orthorhombic MgZrGe (magnesium zirconium germanide) (space group Pnma) was studied in r2SCAN, where its electric field gradient V$_{zz}$ at Mg equals -0.33 ×10²¹ V/m², its asymmetry parameter of the electric field gradient at Mg equals 0.67, its size of the Mg NMR quadrupolar coupling C$_{Q}$ equals 1.61 MHz, its highest zero-field quadrupole resonance frequency of the Mg nuclei equals 0.450 MHz, its electric field gradient V$_{zz}$ at Zr equals -1.76 ×10²¹ V/m² and its asymmetry parameter of the electric field gradient at Zr equals 0.90.
A Pd-for-Ti substitution (Pd$_{\mathrm{Ti}}$) in triclinic BaTi$_{6}$O$_{13}$ (barium titanium oxide) (space group P$\bar{1}$) was studied in r2SCAN, against HSE06's band edges, where its donor ionisation energy (E$_{C}$ − E$_{D}$) equals 3.54 eV, its acceptor level above the VBM equals 2.69 eV and its ionization energy of the deepest defect level, measured from the nearer band edge equals 1.62 eV.